{"compound": "monoclinic K6Br2Cl3F", "space_group": "C2/m, No. 12", "method": "HSE06 hybrid DFT", "calculated band gap [eV]": 5.92}
{"compound": "monoclinic CoNiSe4", "space_group": "P2_1/c, No. 14", "method": "r2SCAN meta-GGA", "quadrupole coupling size (Co) [MHz]": 20.9, "highest NQR line (Co) [MHz]": 4.35}
{"compound": "Mg2InGa", "space_group": "P4/mmm", "method": "r2SCAN meta-GGA", "states at the Fermi level [per eV per atom]": 0.33}
{"compound": "orthorhombic ZnBa2Sb2", "space_group": "Ibam, No. 72", "method": "r2SCAN and r2SCAN+rVV10", "static dielectric constant": 18.6}
{"compound": "monoclinic WBa2O3F4", "space_group": "Cc, No. 9", "method": "r2SCAN meta-GGA", "refractive indices for light polarised (along b)": 1.680, "refractive indices for light polarised (at θ = 53° from z and φ = 0° from x)": 1.694, "refractive indices for light polarised (along c)": 1.815}
{"compound": "monoclinic Co2Te3", "space_group": "C2/m, No. 12", "system": "double counting: fixed, bands: pbesol, kelvin: 600", "method": "PBEsol+DMFT at 600 K with a fixed double counting", "magnetic ions' share of the states at the poorer edge of the gap by DMFT, taken as 0 if there is no gap or a wide band sets it [%]": 0.00}
{"compound": "trigonal V8NbTa3", "space_group": "P3m1, No. 156", "method": "r2SCAN meta-GGA", "plasma frequency [eV]": 2.42, "rms Fermi velocity [×10⁵ m/s]": 2.01, "resistivity times mean free path [×10⁻¹⁶ Ω m²]": 19.6, "lowest plasma frequency [eV]": 2.22, "highest plasma frequency [eV]": 2.51, "resistivity times mean free path along best axis [×10⁻¹⁶ Ω m²]": 18.2}
{"compound": "tetragonal Cu3PtTi8", "space_group": "P4/mmm, No. 123", "method": "r2SCAN meta-GGA", "width of hyperbolic range [eV]": 0.00, "mean interband ε2 from 800 to 2500 nm": 45}